Simulation summary

Sr2GeS4 (#4)
functional: r²SCAN+rVV10
cell volume (Z = 2): 350.1 Å³

CuPt-ordered In2PAs
functional: SevenNet-l3i5 (machine-learned potential)
cell volume V (hexagonal axes): 336.4 Å³
number of atoms in the cell: 12

YHfN2 (R-3m)
functional: r²SCAN+SOC
unit-cell volume (hexagonal axes, Z = 3): 154.4 Å³

AuBi (#70)
functional: r2SCAN
volume of the conventional unit cell: 793.8 Å³
number of atoms in the cell: 32

Ta5Nb5Mn2 (#47)
functional: MACE-MPA-0 (machine-learned potential)
unit cell volume: 204.1 Å³
number of atoms in the cell: 12
volume per atom: 17.01 Å³

Ta2NbCN2 (#38)
functional: PBE
conventional cell volume: 141.0 Å³
number of formula units Z: 2
volume per atom: 11.75 Å³

P4Ta2O11 (#2)
functional: PBEsol
volume of the conventional unit cell: 516.2 Å³
number of atoms in the cell: 34
volume per atom: 15.18 Å³

V4Pd (#69)
functional: PBEsol
volume of the conventional unit cell: 265.5 Å³
number of formula units Z: 4
volume per atom: 13.27 Å³

Si3Sb4 (Fd-3m)
functional: PET-MAD-S 1.6 (machine-learned potential)
conventional cell volume: 1451 Å³
number of formula units Z: 8

CaPd3P2 (#12)
functional: r2SCAN
unit cell volume (Z = 4): 398.6 Å³

CdZn4Se4S (#44)
functional: r²SCAN+rVV10
cell volume V: 458.4 Å³
number of formula units Z: 2
volume per atom: 22.92 Å³

Ti3NbIn2N2 (P3m1)
functional: r2SCAN
unit cell volume: 116.6 Å³
number of atoms in the cell: 8

gallium antimonate (GaSbO4) (#65)
functional: r2SCAN
unit cell volume (Z = 2): 129.2 Å³
volume per atom: 10.77 Å³

Cu2WO5 (#12)
functional: r2SCAN
volume of the unit cell: 434.6 Å³
number of atoms in the cell: 32
volume per atom: 13.58 Å³

Cs2RbRhF6 (R-3)
functional: PBEsol
volume of the conventional unit cell (hexagonal axes): 582.5 Å³
number of atoms in the cell: 30

Sr4PtCu3 (#25)
functional: PBEsol
volume of the conventional unit cell: 212.7 Å³
number of atoms in the cell: 8

CuFeO3 (P-1)
functional: r²SCAN+U+rVV10
unit cell volume (10 atoms): 103.8 Å³

InThMo2N5 (#143)
functional: r2SCAN
volume of the unit cell (54 atoms): 726.3 Å³
volume per atom: 13.45 Å³

ScAu (#221)
functional: PBEsol
unit cell volume: 37.83 Å³
number of formula units Z: 1
volume per atom: 18.91 Å³

Rb2NaAcCl6 (#225)
functional: r²SCAN+rVV10
volume of the unit cell (40 atoms): 1327 Å³
volume per atom: 33.18 Å³

La2Au6Ge3 (#189)
functional: r2SCAN
volume of the conventional unit cell (11 atoms): 235.9 Å³
volume per atom: 21.45 Å³

NH4SnBr3 (R3)
functional: r²SCAN+rVV10
unit-cell volume (hexagonal axes, Z = 3): 591.3 Å³

ZrIrP (#216)
functional: WC
unit cell volume (12 atoms): 214.8 Å³

SbAsP2 (#8)
functional: HSE06+D3(BJ)
remark: doubtful: it relaxed to a cell whose proportions differ from the given one's by over 8%
unit-cell volume: 534.0 Å³
number of atoms in the cell: 24